Calculated properties

Within DFT-r2SCAN, V14MoAu (P4/mmm) is found to have a volume of 14 Å3/atom.
A (0001)-oriented surface of SrZr(BO3)2 (R-3) (top layer a half layer of Sr, then BO3) was studied in DFT-r2SCAN, where its surface energy equals 0.9 J/m².
CaAu10In (Pmmm) was studied in DFT-r2SCAN, where its ⟨q_Bader⟩(Ca) equals 1.55 e, its ⟨q_Bader⟩(Au) equals -0.23 e and its ⟨q_Bader⟩(In) equals 0.73 e.
In2PaBr4Cl2 (C2/m) was studied in r2SCAN+rVV10, where its volume equals 33 Å3/atom.
Au3In3BiSb2 (P3m1) was studied in DFT-r2SCAN (remark: doubtful), where its DOS within ~0.4 eV of EF equals 0.408 states/eV per atom.
Within SCAN, RbKAg2Te2 (P-3m1) is found to have a theoretical bandgap of 0.6 eV.
Within r2SCAN shifted to the HSE06 gap, KBrO3 (R3m) is found to have a direct absorption onset at α = 1 μm⁻¹ of 5.20 eV, a theoretical absorption onset relative to the band gap of 0.00 eV, a direct absorption onset at α = 10 μm⁻¹ of 5.58 eV, an α_direct at λ = 589 nm of 0.00 per μm and an ideal PCE at 0.5 μm absorber thickness (direct transitions only) of 0.0 %.
Cd2SnBr6 (C2/m) was studied in r2SCAN+rVV10 shifted to the HSE06 gap, where its refractive index at 589 nm in a direction 34° from the a axis equals 2.17, its refractive index nb at 589 nm equals 2.22 and its index of refraction at 589 nm for light polarized 44° from the c-axis equals 2.26.
W6Ni7 (R-3m) was studied in PET-OMat-S (machine-learned potential), where its heat of formation equals 0.0 eV atom⁻¹.
Tb32GaPo31 (Pm-3m) was studied in r2SCAN+rVV10, where its volume equals 31 Å3/atom.
Within DFT-r2SCAN, Co3Ni2Ga3 (Pm) is found to have a ρλ along the worst axis of 14.0 ×10⁻¹⁶ Ω m² and a spin polarization P of the electric current of 79 %.
Pd5Cu4 (I4/mmm) was studied in DFT-r2SCAN, where its unscreened plasma frequency equals 5.7 eV, its rms Fermi velocity equals 0.52 ×10⁶ m/s, its N(EF) for both spins equals 0.62 per eV per atom, its electron-phonon interaction constant λel-ph equals 0.14, its λtr equals 0.16 and its median phonon energy weighted by α_tr²F(ω)/ω equals 15 meV.
LaZnSn2 (P4/nmm) was studied in DFT-r2SCAN, where its mean interband ε″ (800–2500 nm) equals 24.
Within DFT-r2SCAN, Nd3Si2S8Br (C2/c) is found to have a C44 of 33.1 GPa, a C55 of 13.1 GPa, a C66 of 20.6 GPa, a C15 of 3.1 GPa, a C25 of -7.3 GPa and a C35 of -16.2 GPa.
Mg2LaNbO6 (I4/m) was studied in DFT-PBEsol, where its softest optical mode frequency at q = 0 (negative if unstable) equals -289.7 cm-1.
Within r2SCAN+U, trirutile-type NiTa2O6 is found to have a mean coefficient of linear thermal expansion at 100 K of 3.2 ×10⁻⁶ K⁻¹, a mean coefficient of linear thermal expansion at 200 K of 5.2 ×10⁻⁶ K⁻¹, a mean coefficient of linear thermal expansion at 300 K of 6.4 ×10⁻⁶ K⁻¹, a mean coefficient of linear thermal expansion at 400 K of 7.0 ×10⁻⁶ K⁻¹, a mean coefficient of linear thermal expansion at 500 K of 7.4 ×10⁻⁶ K⁻¹ and a mean coefficient of linear thermal expansion at 700 K of 7.8 ×10⁻⁶ K⁻¹.
Within DFT-r2SCAN, Ca2Zn2P3 (C2/m) is found to have a B/G of 1.49, a longitudinal sound velocity vL of 5.98 km s⁻¹, a transverse sound velocity of 3.56 km s⁻¹, an average elastic wave velocity vm of 3.94 km s⁻¹, a Debye temperature of 434 K and a theoretical minimum κL of 1.0 W/(m K).
YRh2 (Fd-3m) was studied in DFT-r2SCAN, where its total magnetic moment per atom equals 0.0 μB/atom.
Within PET-OMat-S (machine-learned potential), In2AlGaB2N6 (P1) (remark: without LO-TO splitting) is found to have a highest-frequency Γ mode without LO–TO splitting of 1266 cm-1.
BaMg4Zn4 (P42/nmc) was studied in DFT-r2SCAN, where its shear modulus equals 11.1 GPa, its elastic modulus equals 30.5 GPa, its Poisson's coefficient ν equals 0.37, its density equals 4.00 g cm⁻³ and its bulk modulus −V(∂P/∂V) equals 40.5 GPa.
MgHfO3 (R-3) (at T = 300 K) was studied in DFT-r2SCAN, where its a-axis lattice thermal conductivity of a single 100 nm grain equals 5.0 W/(m K), its single-grain lattice thermal conductivity κl (b axis, 100 nm grain) equals 5.0 W/(m K) and its c-axis κph within one 100 nm crystallite equals 4.4 W/(m K).
An excess electron self-trapped as a small polaron in Mg4ZnSe5 (R3m) was studied in r2SCAN+rVV10 (remark: no self-trapped carrier was found), where its trapping energy equals 0.00 eV.
Within DD-r2SCANH, Tl2CO3 (C2/m) is found to have a theoretical widest DOS gap near the Fermi level EF of 4.667 eV and a theoretical occupied-unoccupied gap of 4.667 eV.
Sr2P (R-3m) was studied in r2SCAN+rVV10, where its mean interband ε″ (800–2500 nm) equals 4.3.
Within r2SCAN+rVV10, Ba2FePaS5 (Cmc21) is found to have a zz component of the Fe electric-field-gradient tensor in its principal axis system of -6.43 ×10²¹ V/m² and an EFG asymmetry parameter η at the Fe site of 0.98.
Within r2SCAN+rVV10, AgScTe3 (P21/m) is found to have a Drude plasma energy ħΩ_p of 0.79 eV, an rms Fermi velocity ⟨v_F²⟩^(1/2) of 2.73 ×10⁵ m/s, a λ × ρ0 of 245 ×10⁻¹⁶ Ω m², a minimum unscreened plasma frequency of 0.22 eV, a Drude plasma energy (maximum over directions) of 1.07 eV and a resistivity scaling figure of merit ρλ for the best axis of 157 ×10⁻¹⁶ Ω m².
Migration of the Ni_Ta–v_Ta pair in bcc Ta was studied in DFT-r2SCAN, where its 3D migration barrier equals 1.50 eV, its highest saddle-point energy for solute jumps equals 1.50 eV, its Qd equals 4.16 eV, its vacancy formation energy (VFE) equals 3.05 eV and its solute-vacancy binding energy (positive = attractive) equals 0.38 eV.
Within r2SCAN with HSE06 band edges, Cl on O's site in Y2SiO5 (P21/c) (site 4e at 0.11 0.12 0.94) (remark: further charges may be stable) is found to have a no. of unpaired electrons for defect charge +1 of 0.00, a no. of unpaired electrons for defect charge 0 of 1 and a no. of unpaired electrons for defect charge -1 of 0.00.
Within r2SCAN+rVV10, LiCaBrCl2 (P21/m) is found to have a theoretical minimum direct band gap of 5.81 eV.
ScGaN2 (P3m1) (-1.5% uniaxial strain along [1-100]) was studied in DFT-r2SCAN, where its softest optical mode frequency at q = 0 (negative if unstable) equals 145.0 cm-1.
Within DFT-r2SCAN, LaCrAl4 (Pmma) is found to have an occupation n_3p per Al atom of 2.1 and an occupied Al 3p band center relative to the Fermi level of -3.13 eV.
TaNb4N5 (P-6m2) was studied in PET-MAD-S 1.6 (machine-learned potential), where its softest optical mode frequency at q = 0 (negative if unstable) equals 95.73 cm-1.